Simulation summary

When Al on Hf's site next to a vacancy of O in monoclinic HfO2 in P21/c is calculated with PBE0 (remark: at or just beyond a band edge in HSE06), the (−2/−3) charge transition level above the VBM is 6.19 eV and the (−2/−3) charge transition level below the CBM is 0.26 eV. We ran HSE06 on Ga replacing Al (Ga_Al) in Al–Hf–O glass (25 at.% Al, 12.5 at.% Hf and 62.5 at.% O) (remark: this method failed its lab check; a learned potential made the glass; the carrier often lies away from the defect) and found that its σ of ε(+1/0) − E_VBM over sites is 0.29 eV. When the (100) surface plane of orthorhombic Ba(NH3)(BH4)2 in #62 (terminated by 2 H (out of H2B), with B (out of H2B) and H beneath) is calculated with r²SCAN, the offset of the empty surface band minimum below the bulk CBM is 0.20 eV and the mean of the two principal surface stresses (tension positive) is 0.1 N/m. When electrons in Ge2SiS6 in Ibam is calculated with r²SCAN + SOC, the thermoelectric power at room temperature and a carrier density of 1e+18 cm⁻³ is -577 μV K⁻¹, the thermoelectric power at room temperature and a carrier density of 1e+19 cm⁻³ is -380 μV K⁻¹, the thermoelectric power at room temperature and a carrier density of 1e+20 cm⁻³ is -192 μV K⁻¹ and the thermoelectric power at room temperature and a carrier density of 1e+21 cm⁻³ is -44 μV K⁻¹. When Ce3AlVS7 in P63 is calculated with r²SCAN, the Bader volume averaged over Ce sites is 20.0 Å^3, the Bader volume averaged over Al sites is 5.0 Å^3, the Bader volume averaged over V sites is 10.6 Å^3 and the Bader volume averaged over S sites is 27.5 Å^3. When a N vacancy (V_N) in monoclinic C10H8Dy2N4O14S in #15 (at (0.11, 0.29, 0.11), Wyckoff 8f) is calculated with r²SCAN+rVV10 with HSE06 band edges (remark: 4f levels left out), the (+1/0) charge transition level above the VBM is 0.94 eV, the donor ionization energy (+1/0) is 3.57 eV, the acceptor ionization energy (0/−1) is 3.37 eV and the (0/−1) charge transition level below the CBM is 1.15 eV. When Hg4SrAs2 in R-3m is calculated with r²SCAN, the volume per atom is 25.5 Å3/atom. When orthorhombic CaDyCuSe3 in #63 is calculated with r²SCAN (remark: 4f levels left out), the calculated band-gap energy is 1.29 eV. When electron transport in tetragonal lithium carbodiimide in #139 is calculated with HSE06 + SOC, the maximum power factor per unit relaxation time (PF/τ) for Seebeck magnitudes ≥ 100 μV/K at 600 K is 16 ×10¹⁰ W/(m K² s). We ran PBEsol on cubic Mg4GaNbO8 in #216 and found that its εs is 9.0. When Si replacing B (Si_B) in tetragonal Al2Sn(BO3)2F2 in #141 is calculated with r²SCAN with HSE06 band edges, the (+1/0) charge transition level above the VBM is 2.34 eV, the donor ionization energy (+1/0) is 2.99 eV, the acceptor ionization energy (0/−1) is 3.16 eV and the (0/−1) charge transition level below the CBM is 2.17 eV. When rhombohedral HgMg4Se2Te3 in #160 (uniaxially strained by +0.8% along [11-20]) is calculated with GW (G0W0@r²SCAN), the calculated band-gap energy is 1.80 eV. We ran r²SCAN+U shifted to the HSE06 gap on tetragonal BaGdNiFeO5 in #99 and found that its calculated offset of the absorption onset above the band gap is 0.60 eV, its energy at which direct absorption first reaches 10 per micrometre is 4.02 eV, its direct-transition absorption coefficient α(589 nm) is 0.00 per μm and its ideal solar cell efficiency for a 0.5 μm thick absorber with direct absorption only is 4.4 %. We ran HSE06 + SOC on holes in PbZrO3 in Cm and found that its thermoelectric power at 900 K and a carrier density of 1e+18 cm⁻³ is 689 μV K⁻¹, its thermoelectric power at 900 K and a carrier density of 1e+19 cm⁻³ is 492 μV K⁻¹, its thermoelectric power at 900 K and a carrier density of 1e+20 cm⁻³ is 301 μV K⁻¹ and its thermoelectric power at 900 K and a carrier density of 1e+21 cm⁻³ is 140 μV K⁻¹. We ran r²SCAN+rVV10 on NbP(001) on Ru(0001) and found that its smallest cross-interface atomic separation is 2.61 Å. We ran PBEsol + SOC on hexagonal Pd6Sn2As in #189 and found that its relative increase in electrical resistivity with temperature at room temperature is 0.34 % per K, its 77 K resistivity is 3.8 μΩ-cm, its resistivity of a 8 nm nanowire along the most favorable of the three axes at room temperature is 45 μΩ-cm, its current-weighted average electron MFP ⟨ℓ⟩ at room temperature is 15 nm, its Drude relaxation time at room temperature is 18 fs and its electronic thermal conductivity κe at room temperature estimated using the Wiedemann-Franz law is 41 W/(m K).